DFT results

r²SCAN+rVV10 gives melt-quenched amorphous Ge–Te–Se (8 at.% Ge, 27 at.% Te and 65 at.% Se) (remark: a learned potential made the glass) a density of 4.71 g/cm³.
DFT (r2SCAN) predicts that tetragonal AuTiZn₂ in P4/mmm, #123 has a density of 10.04 g/cm³, a mean distance to the nearest neighbour of 2.771 Å, a lattice constant a of 3.918 Å, a lattice constant c of 4.047 Å and a mean distance from the Zn site to its 12 nearest neighbours of 2.801 Å.
a learned potential predicts that melt-quenched amorphous Ga–As–Se–S (12 at.% Ga, 7 at.% As, 64.8 at.% Se and 16.2 at.% S) has a density of 3.945 g/cm³, a number density of 33.946 atoms/nm³ and a mean coordination of 2.375.
DFT (r2SCAN) predicts that Y3Sc2Al3O12 in Ia-3d has a density of 4.46 g/cm³, an energy above competing phases of -14 meV/atom and a cohesive energy of 6.97 eV/atom.
DFT (r2SCAN) gives Sc5BiTe4 in Immm a density of 6.073 g/cm³, a mean distance to the nearest neighbour of 2.949 Å, a lattice constant a of 4.178 Å, a lattice constant b of 5.916 Å, a lattice constant c of 20.89 Å and a mean distance from the Bi site to its 6 nearest neighbours of 2.963 Å.
DFT (PBEsol) predicts that hexagonal In₃Y₃Zn₂ in P-62m, #189 has a density of 6.666 g/cm³, a mean distance to the nearest neighbour of 2.912 Å, a lattice constant a of 7.437 Å, a lattice constant c of 3.858 Å and a mean distance from the Zn site to its 9 nearest neighbours of 2.943 Å.
r²SCAN+U predicts that BiCoO(AsO4) in P-1 has a density of 6.56 g/cm³ and an energy above competing phases of -15 meV/atom.
r²SCAN+rVV10 predicts that amorphous Sb34Ge18Se25Te23 (remark: a learned potential made the glass) has a density of 5.53 g/cm³.
r²SCAN+rVV10 gives hexagonal CuInPr in P-62m, #189 a density of 7.86 g/cm³, an energy above competing phases of -5 meV/atom and a states at Fermi level of 0.60 per eV per atom.
DFT (r2SCAN) gives trigonal aluminum nitride in P3m1, #156 a density of 3.50 g/cm³, an energy above competing phases of 259 meV/atom and a cohesive energy of 5.56 eV/atom. Experimentally, AlN (P63mc) has a cohesive energy of 263.6 kcal/mol. Experimentally, AlN (wurtzite, P63mc) has a density of 3.26 g/cm³ (300 K).
r²SCAN+rVV10 gives SmHgW2O8 in P-1 a density of 8.16 g/cm³.
DFT (r2SCAN) predicts that Sn2Te5 in C2/m has a density of 6.47 g/cm³, an energy above competing phases of 50 meV/atom, a cohesive energy of 2.66 eV/atom and a states at Fermi level of 0.19 per eV per atom.
DFT (r2SCAN) gives MgFe6Sn6 in Immm a density of 7.94 g/cm³, an energy above competing phases of 102 meV/atom, a cohesive energy of 3.72 eV/atom and a states at Fermi level of 0.28 per eV per atom.
r²SCAN+rVV10 predicts that monoclinic CoMgTe₃ in P2₁, #4 has a density of 6.02 g/cm³, an energy above competing phases of 61 meV/atom, a cohesive energy of 3.33 eV/atom and a states at Fermi level of 0.16 per eV per atom.
DFT (r2SCAN) predicts that face-centered cubic silver has a density of 10.36 g/cm³, a cohesive energy of 2.87 eV/atom and a states at Fermi level of 0.259 per eV per atom. In the lab, it shows a density of 10.5 g/cm³ (pure) and a cohesive energy of 68 kcal/mol (at 0 K).
DFT (r2SCAN) predicts that cubic Ac₃Bi₄Th in Pm-3m, #221 has a density of 9.33 g/cm³, an energy above competing phases of 24 meV/atom, a cohesive energy of 4.34 eV/atom and a states at Fermi level of 0.31 per eV per atom.
r²SCAN+rVV10 gives rhombohedral O₆Se₂Te in R3, #146 a density of 4.58 g/cm³.
DFT (r2SCAN) predicts that hexagonal GaMoO₆Y in P-6c2, #188 has a density of 5.30 g/cm³, an energy above competing phases of 114 meV/atom and a cohesive energy of 5.85 eV/atom.
r²SCAN+rVV10 gives trigonal Se₄Ta₃Te₄W in P3m1, #156 a density of 8.865 g/cm³, a mean distance to the nearest neighbour of 2.680 Å, a lattice constant a of 3.513 Å, a lattice constant c of 27.21 Å and a mean distance from the Ta site to its 6 nearest neighbours of 2.714 Å.
r²SCAN+rVV10 gives monoclinic Cu₂P₂Pt in P2₁/c, #14 a density of 8.76 g/cm³, an energy above competing phases of 234 meV/atom, a cohesive energy of 4.54 eV/atom and a states at Fermi level of 0.06 per eV per atom.
DFT (r2SCAN) predicts that hexagonal KPt₄Th in P6/mmm, #191 has a density of 11.87 g/cm³, an energy above competing phases of 133 meV/atom, a cohesive energy of 5.64 eV/atom and a states at Fermi level of 0.92 per eV per atom.
r²SCAN+D3(BJ) gives Hf2Sn2Te3S5 in P1 a density of 5.817 g/cm³, a mean distance to the nearest neighbour of 2.618 Å, a lattice constant a of 6.661 Å, a lattice constant b of 7.521 Å, a lattice constant c of 7.650 Å and a mean distance from S to its 3 nearest neighbours of 2.587 Å.
DFT (r2SCAN) gives tetragonal InN₂Ti in P4/nmm, #129 a density of 5.00 g/cm³, an energy above competing phases of 110 meV/atom, a cohesive energy of 5.09 eV/atom and a states at Fermi level of 0.33 per eV per atom.
DFT (r2SCAN) gives orthorhombic Bi₂O₅Ti in Cmcm, #63 a density of 7.15 g/cm³.